Simulation summary

When GaAlAsSb (R3m) is calculated with SevenNet-l3i5 (machine-learned potential), the cell volume V (hexagonal axes) is 325.9 Å³, the number of formula units Z is 3 and the volume per atom is 27.16 Å³.

We ran vdW-DF-C09 on TiWO5 (Amm2) and found that its cell volume V (14 atoms) is 180.9 Å³.

When Ni3Al4 (C2/m) is calculated with DFT (PBEsol), the cell volume V (Z = 2) is 196.2 Å³.

When V3Cr7 (C2/m) is calculated with r2SCAN meta-GGA, the cell volume V is 257.0 Å³, the number of atoms in the cell is 20 and the volume per atom is 12.85 Å³.